formula & symmetry & functional & result \\
\hline
cubic Cs2AgScCl6 & Fm-3m & DFT (r2SCAN) & magnetic moment per formula unit 0.00 μB \\
Y3Ir2 & R-3 & DFT (r2SCAN) & total magnetic moment 0.00 μB/formula unit \\
orthorhombic Na2ZnS2 & Ibam & DFT (PBEsol) & net magnetic moment 0.00 μB/formula unit \\
orthorhombic YAu & Cmcm & DFT (r2SCAN) & net magnetic moment 0.00 μB/formula unit \\